Within r2SCAN, the (101) surface of tetragonal IrMn2 in No. 139 is found to have a vacuum work function of 4.23 eV.

The (111) surface of Heusler Co2FeGe in Fm-3m (ending in half a plane of Fe over Co) was studied in r2SCAN, where its vacuum work function equals 3.90 eV.

Within r2SCAN, the (131) surface of Sc3SiSe2 in C2/c (ending in Sc3SiSe2 over Sc3SiSe2) is found to have a vacuum work function of 3.49 eV.

The (131) surface of SrIn in Fdd2 (ending in half a plane of Sr over In, SrIn (out of SrIn2) and Sr2In) was studied in r2SCAN, where its vacuum work function equals 2.72 eV.